Calculated properties

hcp Ru in P63/mmc by PBEsol+DMFT → Sommerfeld coefficient 2.181 mJ/(mol K²) [measured: Sommerfeld coefficient 2.8 mJ/(mol K²) (A3)]
CrNi<sub>14</sub>Pt in P4/mmm, no. 123 by r2SCAN → energy above the ground-state hull 64 meV/atom, cohesive energy of the solid 4.64 eV/atom, N(E<sub>F</sub>) 1.19 per eV per atom, bare Sommerfeld coefficient 44.8 mJ/(mol K²), D<sub>calc</sub> 10.02 g/cm³, DFT+SOC formation energy 0.004 eV/atom
NiPt2Zn8 in Immm by r2SCAN → energy above the ground-state hull 38 meV/atom, cohesive energy of the solid 2.87 eV/atom, N(E<sub>F</sub>) 0.25 per eV per atom, bare Sommerfeld coefficient 6.5 mJ/(mol K²), D<sub>calc</sub> 10.44 g/cm³, DFT+SOC formation energy -0.330 eV/atom
CaVCrB6 in Imm2, -1.6% biaxial strain in the (001) plane by PBEsol+DMFT → Sommerfeld coefficient 10.467 mJ/(mol K²)
VSn<sub>2</sub>PtS<sub>8</sub> in P-3m1, no. 164, at the lattice parameters of VSn<sub>2</sub>PtSe<sub>8</sub> by PBEsol+DMFT → Sommerfeld coefficient 65.08 mJ/(mol K²)
Pt<sub>12</sub>Co<sub>2</sub>Ni in I4/m, no. 87 by PBEsol+DMFT → Sommerfeld coefficient 149.32 mJ/(mol K²)
Sr<sub>2</sub>PdPtN<sub>2</sub> in Pmmm, no. 47 by r2SCAN → energy above the ground-state hull 25 meV/atom, cohesive energy of the solid 4.54 eV/atom, N(E<sub>F</sub>) 0.37 per eV per atom, bare Sommerfeld coefficient 5.16 mJ/(mol K²), D<sub>calc</sub> 7.43 g/cm³, DFT+SOC formation energy -0.709 eV/atom
Sc<sub>6</sub>Ru<sub>5</sub>Pt in Immm, no. 71 by r2SCAN → energy above the ground-state hull 0.0 meV/atom, cohesive energy of the solid 5.85 eV/atom, N(E<sub>F</sub>) 0.52 per eV per atom, bare Sommerfeld coefficient 14.6 mJ/(mol K²), D<sub>calc</sub> 8.17 g/cm³, DFT+SOC formation energy -0.734 eV/atom